Simulation summary

Within the RPA on the bulk modulus (on r2SCAN's orbitals), RuAl3 (P42/mnm) is found to have a B0 (RPA) of 114 GPa.
Zr2CdZn2 (P4/mbm) was studied in the RPA on the bulk modulus (on r2SCAN's orbitals), where its B0 (RPA) equals 107 GPa.
Within the RPA on the bulk modulus (on r2SCAN's orbitals), Zn5Al2S8 (I-4m2) is found to have a B0 (RPA) of 65.7 GPa.